{"compound": "Pd4Cu3Pb", "space_group": "I4/mmm, No. 139", "method": "DFT (PBEsol)", "conventional cell volume [Å³]": 230.5, "number of formula units Z": 2, "volume per atom [Å³]": 14.40}
{"compound": "C6H8P2O4S", "space_group": "P21/m, No. 11", "method": "r2SCAN+D3(BJ)", "conventional cell volume (Z = 2) [Å³]": 535.8, "volume per atom [Å³]": 12.76}